Calculated properties

Calculations on monoclinic N₂SSe₂Y₄ in C2/m with DFT-r2SCAN yield a cell volume V (Z = 2) of 400.7 Å³ and a volume per atom of 22.26 Å³.

With DFT-PBE, we obtain for cubic Fe₃Sb in Pm3̄m a conventional cell volume of 56.45 Å³, a number of atoms in the cell of 4 and a volume per atom of 14.11 Å³.

Calculations on hexagonal LiRbS in P6̄m2 with MS2 yield a unit cell volume (Z = 1) of 74.41 Å³ and a volume per atom of 24.80 Å³.

With optB86b-vdW, we obtain for B1 ClRb a unit cell volume (Z = 4) of 281.9 Å³ and a volume per atom of 35.24 Å³.

Calculations on A15 RhV₃ with DFT-r2SCAN yield a unit cell volume of 107.0 Å³, a number of atoms in the cell of 8 and a volume per atom of 13.37 Å³.

With r2SCAN+rVV10, we obtain for tetragonal In₃MgSc₄ in I4/mmm a cell volume (Z = 2) of 353.9 Å³.

Calculations on IrSn2 in Fm-3m with r2SCAN+D4 yield a volume of the conventional unit cell of 255.7 Å³ and a number of atoms in the cell of 12.

Calculations on triclinic As₇BiO₁₂ in P1 with rev-vdW-DF2 yield a volume of the unit cell of 302.8 Å³ and a number of atoms in the cell of 20.

With MACE-MPA-0+D3(BJ) (machine-learned potential), we obtain for tetragonal BiIO a unit cell volume of 143.9 Å³ and a number of formula units Z of 2.

With r2SCAN+D4, we obtain for monoclinic F₁₂Hg₃Sb₂ in C2 a unit cell volume of 622.9 Å³ and a number of formula units Z of 2.

With r2SCAN+rVV10, we obtain for tetragonal ordered Ga₀.₂Al₀.₈As in I4̄ a unit cell volume of 453.8 Å³, a number of atoms in the cell of 20 and a volume per atom of 22.69 Å³.

Calculations on Cu3Si in Cmmm with DFT-r2SCAN yield a unit-cell volume (8 atoms) of 93.56 Å³ and a volume per atom of 11.70 Å³.

Calculations on C15H9ClO2 in P-1 with r2SCAN+rVV10 yield a unit cell volume of 556.7 Å³ and a number of atoms in the cell of 54.

Calculations on tetragonal CuPd₅Zn₂ in I4/mmm with BEEF-vdW yield a cell volume V of 239.5 Å³ and a number of formula units Z of 2.

With DFT-PBEsol, we obtain for tetragonal AlLaO in P4/nmm a conventional cell volume of 131.2 Å³ and a number of formula units Z of 2.

With vdW-DF3-opt2, we obtain for luberoite (Pt₅Se₄) a cell volume (18 atoms) of 339.5 Å³ and a volume per atom of 18.86 Å³.

With DFT-HSE06, we obtain for monoclinic O₈SbScV₂ in P2 a conventional cell volume (Z = 1) of 242.3 Å³.

Calculations on triclinic FeO₄V in P1̄ with r2SCANh yield a cell volume (Z = 2) of 184.2 Å³.

Calculations on Ba3SrNb2O9 in P-3m1 with r2SCAN+D3(BJ)-ATM yield a unit-cell volume (15 atoms) of 232.8 Å³.

Calculations on tetragonal CrMoNi₁₀ in I4/mmm with PET-OMat-S (machine-learned potential) yield a volume of the conventional unit cell of 269.1 Å³ and a number of formula units Z of 2.

With DFT-r2SCAN, we obtain for orthorhombic NiPt₄Sb₃Sr in Cmcm a unit-cell volume of 749.2 Å³ and a number of atoms in the cell of 36.

Calculations on Fe3Pt2 in Fdd2 with DFT-r2SCAN yield a cell volume of 551.6 Å³ and a number of formula units Z of 8.

Calculations on orthorhombic tridymite (O₂Si) in C222₁ with DFT-PBEsol yield a volume of the conventional unit cell (Z = 8) of 367.2 Å³ and a volume per atom of 15.30 Å³.

With MACE-MPA-0 (machine-learned potential), we obtain for cubic HgSr in Pm3̄m a unit cell volume (2 atoms) of 65.57 Å³.

Calculations on tetragonal Ag₄Cu₄F₃₂K₃Rb₂Tb in P4 with DFT-HSE06 yield a volume of the conventional unit cell (Z = 1) of 771.9 Å³ and a volume per atom of 16.78 Å³.

Calculations on hexagonal MnO₃Sr in P6₃/mmc with r2SCAN+U yield a unit cell volume of 233.4 Å³, a number of formula units Z of 4 and a volume per atom of 11.67 Å³.

Calculations on tetragonal AlCuTe₂ in P4̄m2 with DFT-PBEsol yield a volume of the unit cell of 107.3 Å³, a number of atoms in the cell of 4 and a volume per atom of 26.82 Å³.

With DFT-r2SCAN, we obtain for monoclinic Li₃NaO₈S₂ in P2₁ a unit-cell volume of 352.2 Å³, a number of formula units Z of 2 and a volume per atom of 12.58 Å³.

With DFT-PBE, we obtain for zircon-type O₄SiZr a volume of the unit cell (24 atoms) of 269.3 Å³.

With HISS, we obtain for rhombohedral BaCuZn₂ in R3m a volume of the conventional unit cell (hexagonal axes) of 293.1 Å³ and a number of formula units Z of 3.

Calculations on AlCHf₂ MAX phase with MACE-MPA-0 (machine-learned potential) yield a cell volume of 132.6 Å³ and a number of formula units Z of 2.

With EAM (force field), we obtain for tetragonal CoFe₆Pt in P4/mmm a cell volume (Z = 1) of 91.98 Å³.